Computed values

Np2O5 (space group C2/c) by r2SCAN meta-GGA -> elastic tensor component C44 56.8 GPa, elastic tensor component C55 90.8 GPa, elastic tensor component C66 27.2 GPa, elastic tensor component C15 75.7 GPa, elastic tensor component C25 -45.0 GPa, elastic tensor component C35 -37.6 GPa
C4H8Li2N8O10 (space group P-1) by r2SCAN+rVV10 -> electron effective mass m* 7.20 m_0
La2Mg2Te5 (space group Pnma) by r2SCAN+rVV10 -> density 5.71 g/cc, formation energy ΔEcp relative to the most competing phases 44 meV/atom, E_coh 4.20 eV atom⁻¹
NaCl-type thorium monosulphide by r2SCAN meta-GGA -> bulk modulus K 124 GPa; vs measured: bulk modulus = 145 GPa (NaCl type, isothermal, average of Murnaghan and Birch fits, high-pressure synchrotron XRD)